rhombohedral TaAlW5Mo (No. 160) by PBEsol => volume of the conventional unit cell (hexagonal axes) 377.6 Å³, number of formula units Z 3
monoclinic Mo2Rh5Pt2 (No. 12) by r²SCAN => unit cell volume 260.3 Å³, number of formula units Z 2
orthorhombic Cu2Si (No. 71) by r²SCAN+D3(BJ) => volume of the unit cell 69.94 Å³, number of formula units Z 2
rhombohedral Co2Cu3 (No. 166) by r²SCAN => unit cell volume (hexagonal axes, 15 atoms) 167.2 Å³
tetragonal Cs2NiSe16 (No. 117) by r²SCAN+rVV10 => cell volume (Z = 2) 1105 Å³
tetragonal IrZn2Sb (No. 102) by r²SCAN+rVV10 => unit-cell volume 308.2 Å³, number of formula units Z 4
tetragonal Na2MgSiS4 (No. 82) by r²SCAN => unit cell volume (Z = 2) 369.9 Å³, volume per atom 23.12 Å³
hexagonal GaTe (P63/mmc) by r²SCAN+rVV10 => cell volume 243.4 Å³, number of formula units Z 4